At the DFT (PBEsol) level, AlBP2 in #12 shows a unit-cell volume of 232.7 Å³ and a number of formula units Z of 4. According to r2SCAN meta-GGA, K3SbS4 in I-43m has a cell volume of 465.0 Å³ and a number of atoms in the cell of 16. According to r2SCAN meta-GGA, Na2Nb4O11 in #1 has a cell volume of 436.2 Å³ and a number of formula units Z of 2. At the SevenNet-0 (machine-learned potential) level, strontium yttrium ruthenate in #12 shows a cell volume V (Z = 2) of 283.3 Å³ and a volume per atom of 14.16 Å³.